First-principles data

Within r²SCAN+rVV10 with HSE06 band edges, a cubic LaRh<sub>2</sub>(111) contact to GaSe(0001) (P6<sub>3</sub>/mmc) (remark: this method failed a lab check: a barrier's change between two metals on one substrate) is found to have an electron barrier of 0.48 eV and a hole barrier of 1.32 eV.
tetragonal K<sub>2</sub>Pa<sub>2</sub>O<sub>5</sub>F<sub>2</sub> in I4/mmm was studied in r²SCAN shifted to the HSE06 gap, where its refractive index at 589 nm (across c) equals 1.80 and its refractive index at 589 nm (along c) equals 1.71.
Within r2SCAN meta-GGA, monoclinic La<sub>2</sub>MoN<sub>4</sub> in P2<sub>1</sub>/c is found to have a shear modulus of 53.9 GPa, a Young's modulus of 141 GPa, a Poisson ratio of 0.31, a density of 6.34 g/cm³, a hydrostatic bulk modulus of 122 GPa and a universal anisotropy index of 0.32.
A neutral Nb vacancy (4-fold site) in monoclinic ZnTiNb<sub>2</sub>O<sub>8</sub> in P2 (24-atom supercell, elemental reference states) was studied in HSE06 hybrid DFT (remark: doubtful: it includes the strain energy of another functional's geometry), where its formation energy equals 17.38 eV.
tetragonal Mg<sub>6</sub>CrVO<sub>8</sub> in P4/mmm was studied in r²SCAN+U, where its plasma frequency equals 1.67 eV, its rms Fermi velocity equals 4.01 ×10⁵ m/s, its resistivity times mean free path equals 71.0 ×10⁻¹⁶ Ω m², its lowest plasma frequency equals 0.21 eV, its highest plasma frequency equals 2.04 eV and its resistivity times mean free path along best axis equals 47.6 ×10⁻¹⁶ Ω m².
Within r2SCAN meta-GGA, orthorhombic Hf<sub>2</sub>NbGe<sub>6</sub> in C222 is found to have an electrons per atom (filled shells, Ge 4p) of 2.6 and a band centre from the Fermi level (filled shells, Ge 4p) of -3.45 eV.
Within r2SCAN meta-GGA, hexagonal HfFeSb in P-62m is found to have a field gradient Vzz (Hf) of 7.17 ×10²¹ V/m², a field gradient's asymmetry (Hf) of 0.72, a quadrupole coupling size (Hf) of 584 MHz, a highest NQR line (Hf) of 118 MHz, a field gradient Vzz (Fe) of -1.06 ×10²¹ V/m² and a field gradient's asymmetry (Fe) of 0.84.
rhombohedral FrYSe<sub>2</sub> in R-3m (-0.8% [11-20] uniaxial strain) was studied in r²SCAN+SOC, where its energy relative to the unstrained cell equals 0.379 meV/atom and its uniaxial stress, positive in tension equals -0.459 GPa.